hafnium dioxide (HfO2) [Pca2_1] by DFT (PBEsol) → cell volume (12 atoms) 130.3 Å³
Ni3AgC [Pm-3m] by DFT (PBEsol) → cell volume (5 atoms) 54.05 Å³, volume per atom 10.81 Å³
Sc2InN3 [P-3m1] by PET-MAD-S 1.6+D3(BJ) (machine-learned potential) → unit cell volume (Z = 1) 69.33 Å³, volume per atom 11.56 Å³
eta2-CuAl [C2/m] by r2SCAN meta-GGA → volume of the conventional unit cell 273.0 Å³, number of atoms in the cell 20
La4Ga2O [I4/mmm] by r2SCAN meta-GGA → conventional cell volume (Z = 2) 389.4 Å³, volume per atom 27.81 Å³
platinum monosilicide (PtSi) [P6_3/mmc] by PET-MAD-S 1.6 (machine-learned potential) → unit cell volume (Z = 2) 63.33 Å³
Ga2PN [P-4m2] by DFT-LDA → unit cell volume 60.51 Å³, number of atoms in the cell 4
MgB2I8 [P-3m1] by PBEsol+D3 → conventional cell volume (11 atoms) 410.1 Å³